{"formula": "orthorhombic WCr3Si8", "sg": "C222, No. 21", "xc": "LAK", "remark": "doubtful: it includes the strain energy of another functional's geometry", "energy of mixing from CrSi2 and WSi2 in the Fddd structure [meV/atom]": 15.36}